DFT results

crystal & symmetry & functional & result \\
\hline
hexagonal ZrRu$_{6}$P$_{4}$ & P-6m2 & r2SCAN & field gradient Vzz (Zr) -3.16 ×10²¹ V/m²; field gradient's asymmetry (Zr) 0.00; quadrupole coupling size (Zr) 13.4 MHz; highest NQR line (Zr) 4.03 MHz \\
cubic Ca$_{3}$Co$_{4}$Ga$_{4}$ & I-43m & r2SCAN & field gradient Vzz (Ca) -5.31 ×10²¹ V/m²; field gradient's asymmetry (Ca) 0.00; quadrupole coupling size (Ca) 5.24 MHz; highest NQR line (Ca) 1.12 MHz; field gradient Vzz (Co) -1.66 ×10²¹ V/m²; field gradient's asymmetry (Co) 0.38 \\
hexagonal Y$_{2}$Co$_{2}$Te & P6$_{3}$/mmc & r2SCAN & field gradient Vzz (Te) 8.23 ×10²¹ V/m²; field gradient's asymmetry (Te) 0.00 \\
MgNi4Zn8 & I4/mmm & r2SCAN & field gradient Vzz (Mg) 0.78 ×10²¹ V/m²; field gradient's asymmetry (Mg) 0.00; quadrupole coupling size (Mg) 3.78 MHz; highest NQR line (Mg) 1.13 MHz; field gradient Vzz (Ni) -3.12 ×10²¹ V/m²; field gradient's asymmetry (Ni) 0.21 \\